DFT results

Al2O3 [C2/m], holes; r2SCAN+SOC; thermopower at 600 K for a doping level of 1e+18 cm⁻³ 732 uV/K; thermopower at 600 K for a doping level of 1e+19 cm⁻³ 533 uV/K; thermopower at 600 K for a doping level of 1e+20 cm⁻³ 336 uV/K; thermopower at 600 K for a doping level of 1e+21 cm⁻³ 146 uV/K
MgCdSe2 [Cm], hole carriers; HSE06+SOC; thermopower at 600 K for a doping level of 1e+18 cm⁻³ 642 uV/K; thermopower at 600 K for a doping level of 1e+19 cm⁻³ 444 uV/K; thermopower at 600 K for a doping level of 1e+20 cm⁻³ 254 uV/K; thermopower at 600 K for a doping level of 1e+21 cm⁻³ 97 uV/K
Ba2CuO2Cl [R-3m], hole carriers; r2SCAN+SOC (remark: The holes are so heavy that they may hop rather than move in bands, which the calculation assumes); thermopower at 600 K for a doping level of 1e+18 cm⁻³ 868 uV/K; thermopower at 600 K for a doping level of 1e+19 cm⁻³ 669 uV/K; thermopower at 600 K for a doping level of 1e+20 cm⁻³ 471 uV/K; thermopower at 600 K for a doping level of 1e+21 cm⁻³ 270 uV/K
Na3VOS3 [Cmc2_1], conduction electrons; HSE06+SOC; thermopower at 600 K for a doping level of 1e+18 cm⁻³ -752 uV/K; thermopower at 600 K for a doping level of 1e+19 cm⁻³ -554 uV/K; thermopower at 600 K for a doping level of 1e+20 cm⁻³ -356 uV/K; thermopower at 600 K for a doping level of 1e+21 cm⁻³ -161 uV/K